First-principles data

At the vdW-DF3-opt2 level, PtCuCo2W2Ti2 (No. 69) shows a unit cell volume (32 atoms) of 434.9 Å³. According to r²SCAN, gadolinium terbium copper oxide (GdTbCu2O4) (No. 164) has a unit-cell volume of 126.2 Å³ and a number of atoms in the cell of 8. At the PBEsol level, L12 Ni3Ge shows a volume of the conventional unit cell of 43.83 Å³ and a number of atoms in the cell of 4. At the optB86b-vdW level, litharge (plumbous oxide) shows a unit cell volume (4 atoms) of 81.36 Å³ and a volume per atom of 20.34 Å³. At the r²SCAN level, sodium barium palladium silicide (NaBa3Pd3Si20) (No. 223) shows a unit cell volume of 1102 Å³ and a number of formula units Z of 2. According to r2SCAN-L, Zr6MnInBi intermetallic (No. 174) has a cell volume V of 197.8 Å³ and a number of formula units Z of 1. According to r²SCAN, YNbF6 (P42/mcm) has a conventional cell volume (16 atoms) of 210.4 Å³. According to r2SCAN+rVV10, hafnium molybdate (HfMo2O8) (No. 164) has a conventional cell volume of 168.6 Å³ and a number of formula units Z of 1. At the r²SCAN level, hafnium niobium tungsten nitride (Hf4NbWN6) (No. 38) shows a cell volume V of 267.8 Å³ and a number of formula units Z of 2. At the LDA level, Y2BAlN4 (No. 25) shows a cell volume V of 95.47 Å³ and a number of atoms in the cell of 8. At the PET-OMat-S (machine-learned potential) level, NaCl-type strontium monotelluride shows a volume of the conventional unit cell of 304.3 Å³ and a number of formula units Z of 4. According to CHGNet 0.3.0 (machine-learned potential), TiGeO4 (No. 65) has a volume of the unit cell (Z = 2) of 122.4 Å³.